Computed values

Cd2ZnS2Se [P3m1]
functional: Stillinger-Weber (force field)
unit cell volume (6 atoms): 144.0 Å³
volume per atom: 24.00 Å³

MgY3N [Pm-3m, cubic]
functional: HSEsol
unit cell volume: 113.4 Å³
number of formula units Z: 1
volume per atom: 22.69 Å³

CsNaTlPO4 [I-4, tetragonal]
functional: MACE-MPA-0 (machine-learned potential)
unit cell volume (Z = 2): 292.9 Å³

CoCr2Se4 [C2/m, monoclinic]
functional: MACE-MPA-0 (machine-learned potential)
unit cell volume: 259.1 Å³
number of atoms in the cell: 14

Zr3Si3N8 [Imm2, orthorhombic]
functional: PET-MAD-S 1.6 (machine-learned potential)
unit cell volume (Z = 2): 328.6 Å³

Hf2Sn3S4Se6 [P3m1]
functional: PET-OMat-S+D3(BJ) (machine-learned potential)
unit cell volume: 360.4 Å³
number of formula units Z: 1

PbZn3Te4 [P-43m, cubic]
functional: DFT-PBEsol
unit cell volume (Z = 1): 257.1 Å³
volume per atom: 32.14 Å³

La4AuSn [P21/m]
functional: DFT-r2SCAN
unit cell volume (Z = 2): 377.0 Å³

Hf5S3Se5Te2 [P3m1, trigonal]
functional: rVV10
unit cell volume: 387.6 Å³
number of formula units Z: 1

Mg6S3SeTe2 [P3m1, trigonal]
functional: DFT-PBEsol
unit cell volume: 316.6 Å³
number of atoms in the cell: 12
volume per atom: 26.38 Å³

Zr9N10 [P63/mmc]
functional: DFT-r2SCAN
unit cell volume (Z = 2): 464.4 Å³

Cu6TeS2 [P1]
functional: r2SCAN+rVV10
unit cell volume (18 atoms): 292.3 Å³

CsRhSe2 [R-3m, rhombohedral]
functional: DFT-PBEsol
unit cell volume (hexagonal axes): 295.5 Å³
number of atoms in the cell: 12

chalcopyrite cadmium tin arsenide [I-42d, tetragonal]
functional: DFT-PBEsol
unit cell volume: 448.8 Å³
number of atoms in the cell: 16

ordered Sn1.5Ge0.5C [P3m1, trigonal]
functional: r2SCAN+rVV10
unit cell volume (12 atoms): 240.9 Å³

Mg2PdZn [Immm, orthorhombic]
functional: DFT-r2SCAN
unit cell volume (Z = 2): 130.7 Å³

MnCrF6 [R-3, rhombohedral]
functional: DFT-PBEsol
unit cell volume (hexagonal axes): 288.7 Å³
number of formula units Z: 3

TiNiZn2 [Fm-3m, cubic]
functional: DFT-r2SCAN
unit cell volume (16 atoms): 210.6 Å³
volume per atom: 13.16 Å³

skippenite (Bi2Se2Te)
functional: DFT (LDA)
unit cell volume (hexagonal axes): 431.5 Å³
number of atoms in the cell: 15

Sc5Ag4Cd [P4/mmm, tetragonal]
functional: r2SCAN+SOC
unit cell volume: 203.0 Å³
number of atoms in the cell: 10

Sr2MgH6 [P-3m1, trigonal]
functional: SevenNet-0 (machine-learned potential)
unit cell volume (9 atoms): 109.9 Å³
volume per atom: 12.21 Å³

Ti9Cr4Fe [P6_3/mmc, hexagonal]
functional: DFT-r2SCAN
unit cell volume: 441.6 Å³
number of formula units Z: 2

GaPO4 [C2221]
functional: vdW-DF
unit cell volume: 334.0 Å³
number of formula units Z: 4

Cs3Cu2Br5 [Cmcm, orthorhombic]
functional: r2SCAN+rVV10
unit cell volume (40 atoms): 1415 Å³